DFT results

We ran r2SCAN+rVV10 with HSE06 band edges on P-3m1 SrMg2Bi2(0001) on Pnna BiTaO4(010) and found that its valence band offset (SrMg2Bi2 relative to BiTaO4) is 3.23 eV.